DFT results

Task: estimate the PET-OMat-S (machine-learned potential) result for FeNi5 (Pmmm).
Answer: GH 91.58 GPa, Young's modulus E in the Hill approximation 235.5 GPa, isotropic Poisson ratio (VRH) 0.286, vL (polycrystal) 5.871 km s⁻¹, S-wave velocity of the polycrystalline material 3.215 km s⁻¹ and Debye temperature (elastic) 481.2 K